Computed values

Ca₂HfMnBi₄ (#115)
functional: SevenNet-0 (machine-learned potential)
unit cell volume (8 atoms): 232.5 Å³

Ag₂In₅Sn (#99)
functional: r2SCAN
unit cell volume (8 atoms): 189.0 Å³